{"formula": "B2 CdY", "xc": "optB88-vdW", "unit cell volume (2 atoms) [Å³]": 52.61, "volume per atom [Å³]": 26.30}
{"formula": "lanthanum copper oxysulfide (LaCuOS)", "sg": "P4/nmm, #129", "xc": "PET-OMat-S (machine-learned potential)", "volume of the unit cell [Å³]": 135.8, "number of formula units Z": 2}